Formula & Symmetry & Theory & Effective density of valence states at 300 K [per cm³] & Distance to the next valence band of its spin [eV] & Distance to the valence top of the other spin [eV] \\
\hline
Li2CeTmSe4 & P2/m & r2SCAN & 1.4e+21 & 1.37 & 1.40 \\